Computed values

At the GFN1-xTB (tight binding) level, boron nitride (BN) (#42) shows a cell volume (8 atoms) of 74.28 Å³.
According to MACE-MPA-0 (machine-learned potential), ZrV2Si2 (#139) has a cell volume (Z = 2) of 152.3 Å³.
At the r2SCAN level, Sn2MoNb4Si (#140) shows a cell volume of 567.7 Å³, a number of atoms in the cell of 32 and a volume per atom of 17.74 Å³.
At the r2SCAN level, NiAs-type nickel(II) telluride shows a cell volume of 73.04 Å³ and a number of formula units Z of 2.
At the PBEsol level, silver aluminum selenide (AgAlSe2) (#156) shows a cell volume of 83.46 Å³ and a number of atoms in the cell of 4.
At the PET-OMat-S (machine-learned potential) level, AlYBN3 (#156) shows a cell volume of 138.0 Å³, a number of atoms in the cell of 12 and a volume per atom of 11.50 Å³.
According to PBEsol, TiNb2WN4 (Pmm2) has a cell volume (Z = 1) of 79.93 Å³.
According to TPSS, eitelite MgNa2C2O6 has a cell volume (hexagonal axes, Z = 3) of 354.8 Å³.
According to GFN1-xTB (tight binding), Al4As3Sb (#6) has a cell volume of 179.8 Å³, a number of formula units Z of 1 and a volume per atom of 22.48 Å³.
At the r2SCAN level, V3CN (#63) shows a cell volume (20 atoms) of 189.2 Å³ and a volume per atom of 9.460 Å³.
According to PBEsol, NbOF2 (#123) has a cell volume of 63.30 Å³ and a number of atoms in the cell of 4.
At the LDA level, TiSiC2 (#186) shows a cell volume of 90.17 Å³ and a number of atoms in the cell of 8.
At the r2SCAN level, La2Pd2SiP (P-6m2) shows a cell volume (Z = 1) of 131.2 Å³.
According to PBEsol, GaInSb2 (#156) has a cell volume of 126.2 Å³ and a number of formula units Z of 1.
At the r2SCAN level, CuScCaSrO6 (#216) shows a cell volume of 470.3 Å³ and a number of atoms in the cell of 40.
According to r2SCAN, Au2KCs (#38) has a cell volume (8 atoms) of 293.4 Å³.
According to PBEsol, AlHf3C (#63) has a cell volume of 339.5 Å³ and a number of atoms in the cell of 20.
At the r2SCAN level, HfZr2C2 (R-3m) shows a cell volume (hexagonal axes) of 231.2 Å³ and a number of formula units Z of 3.
At the r²SCAN+rVV10 level, InAg3Br8 (#12) shows a cell volume (Z = 2) of 666.0 Å³.
According to PET-OMAD-S (machine-learned potential), Cd3PSb (#67) has a cell volume (Z = 4) of 514.6 Å³ and a volume per atom of 25.73 Å³.
According to r2SCAN, Sn4Rh2La (#62) has a cell volume (Z = 4) of 609.6 Å³ and a volume per atom of 21.77 Å³.
According to r2SCAN, Ru3La3Sr8O21 (#1) has a cell volume (Z = 1) of 522.2 Å³ and a volume per atom of 14.92 Å³.
At the PBEsol level, CSi5 (#156) shows a cell volume of 99.36 Å³, a number of formula units Z of 1 and a volume per atom of 16.56 Å³.
According to LDA, PbBi2O4 (R-3m) has a cell volume (hexagonal axes, Z = 3) of 393.4 Å³ and a volume per atom of 18.73 Å³.
At the r2SCAN level, Zr4Te3 (C2/m) shows a cell volume (Z = 4) of 752.4 Å³.
At the MACE-MPA-0 (machine-learned potential) level, magnesium metagermanate (MgGeO3) (#15) shows a cell volume of 489.5 Å³ and a number of atoms in the cell of 40.
At the HSE06+D3 level, chalcopyrite AgInSe2 (I-42d) shows a cell volume of 431.0 Å³ and a number of formula units Z of 4.
According to PBEsol, ZnSiSb2 (I-42d) has a cell volume of 432.8 Å³ and a number of formula units Z of 4.
According to PBEsol, 1T-lithium vanadium disulfide (remark: doubtful) has a cell volume (Z = 1) of 56.79 Å³ and a volume per atom of 14.20 Å³.
According to r2SCAN, Mo3OS3 (#148) has a cell volume (hexagonal axes, Z = 6) of 783.7 Å³.
According to PBEsol, aluminum antimonate (AlSbO4) (#13) has a cell volume (12 atoms) of 120.8 Å³.
According to r2SCAN, lanthanum dititanate pyrochlore has a cell volume (88 atoms) of 1134 Å³.